Al₂LaCaSi₂ (C2/m, no. 12) by HSE06 -> cell volume V 271.3 Å³, number of formula units Z 2, volume per atom 22.60 Å³
Sc₂Zn₂O₅ (Pnnm, no. 58) by r2SCAN -> unit cell volume 205.2 Å³, number of atoms in the cell 18
BiY₄CsTe₄ (R3m, no. 160) by r2SCAN -> unit cell volume (hexagonal axes) 1011 Å³, number of formula units Z 3
ordered In₀.₅Ga₀.₅Te (P2₁/c, no. 14) by r2SCAN+rVV10 -> unit cell volume 528.5 Å³, number of atoms in the cell 16
C₁₀H₁₀Cl₁₀Cu₃N₂ (P-1, no. 2) by r2SCAN+rVV10 -> unit-cell volume 503.7 Å³, number of atoms in the cell 35
Al₃W₈C (P422, no. 89) by BEEF-vdW -> cell volume (12 atoms) 175.5 Å³
Al₅CuNi₄ (P4/mmm, no. 123) by MACE-MPA-0 (machine-learned potential) -> volume of the unit cell 121.8 Å³, number of atoms in the cell 10, volume per atom 12.18 Å³
CuAl2SbO6 (C2/m) by r2SCAN+rVV10 -> unit cell volume 414.8 Å³, number of formula units Z 4
MgTi2MnIr2Al2 (P-4m2) by r2SCAN -> unit cell volume 118.1 Å³, number of atoms in the cell 8
copper(II) selenide (F-43m, no. 216) by AM05 -> cell volume (Z = 4) 158.8 Å³
Rb2Sn2O5 (P4/mmm) by SevenNet-0 (machine-learned potential) -> cell volume V 152.7 Å³, number of atoms in the cell 9
Li2PbNpCl8 (P-1) by r2SCAN+rVV10 -> unit cell volume 323.4 Å³, number of formula units Z 1
Mg₅CaAs₄ (P-3m1, no. 164) by r2SCAN-L -> unit cell volume (Z = 1) 219.2 Å³
perovskite calcium manganite (Pnma, no. 62) by r2SCAN -> unit cell volume 204.8 Å³, number of formula units Z 4
AlInF₄ (F-43m, no. 216) by PBE -> volume of the conventional unit cell 1011 Å³, number of formula units Z 4
Sb₂Se₂S (Pnma, no. 62) by r2SCAN+rVV10 -> conventional cell volume 543.8 Å³, number of atoms in the cell 20